compound  symmetry  functional  result
Cs2Li3GaS4  Ibam, no. 72  r2SCAN with spin–orbit coupling  valence-band spin splitting 0.00 meV; k-linear spin-splitting coefficient of the valence band 0.00 eV Å; spin splitting of the conduction band 0.00 meV; coefficient α of the linear-in-k spin splitting in the conduction band 0.00 eV Å
C5H10N2O7P2  P-1, no. 2  r2SCAN with spin–orbit coupling  valence-band spin splitting 0.00 meV; k-linear spin-splitting coefficient of the valence band 0.00 eV Å; spin splitting of the conduction band 0.00 meV; coefficient α of the linear-in-k spin splitting in the conduction band 0.00 eV Å
AgPt2S4  P2/m, no. 10  r2SCAN with spin–orbit coupling  valence-band spin splitting 0.00 meV; k-linear spin-splitting coefficient of the valence band 0.00 eV Å; spin splitting of the conduction band 0.00 meV; coefficient α of the linear-in-k spin splitting in the conduction band 0.00 eV Å
Ag2ZnSiTe4  I-42m  r2SCAN with spin–orbit coupling  valence-band spin splitting 0.00 meV; k-linear spin-splitting coefficient of the valence band 0.25 eV Å; spin splitting of the conduction band 0.00 meV; coefficient α of the linear-in-k spin splitting in the conduction band 0.08 eV Å
C7H16AgB11N4  P-1  r2SCAN with spin–orbit coupling  valence-band spin splitting 0.00 meV; k-linear spin-splitting coefficient of the valence band 0.00 eV Å; spin splitting of the conduction band 0.00 meV; coefficient α of the linear-in-k spin splitting in the conduction band 0.00 eV Å
Bi14O16(SeO4)5  C2  r2SCAN with spin–orbit coupling  valence-band spin splitting 3 meV; spin splitting of the conduction band 15 meV; coefficient α of the linear-in-k spin splitting in the conduction band 0.15 eV Å
Ca2ScVO6  P21/c, no. 14  r2SCAN with spin–orbit coupling  valence-band spin splitting 0.00 meV; k-linear spin-splitting coefficient of the valence band 0.00 eV Å; spin splitting of the conduction band 0.00 meV; coefficient α of the linear-in-k spin splitting in the conduction band 0.00 eV Å
Cs2RbTlO3  C2/m, no. 12  r2SCAN with spin–orbit coupling  valence-band spin splitting 0.00 meV; k-linear spin-splitting coefficient of the valence band 0.00 eV Å; spin splitting of the conduction band 0.00 meV; coefficient α of the linear-in-k spin splitting in the conduction band 0.00 eV Å